the Bethe-Salpeter equation for an X-ray absorption spectrum (on r²SCAN's bands) predicts that TeI3Cl (Pmn21) has a X-ray absorption cross section at the first maximum of the chlorine K edge from the Bethe–Salpeter equation of 0.28 Mb.